Computed values

r2SCAN+SOC run on pyrite-type cobalt ditelluride finished: spin magnetisation = 0.17 T